Calculated properties

Formula, Symmetry, Theory, Magnetisation [T], Spin polarisation at Fermi level [%]
Co₂Fe, "P3̄m1, #164", r²SCAN, 2.30, -68
CuNi₉Ti₂, "P4/mmm, #123", r²SCAN, 0.17, -53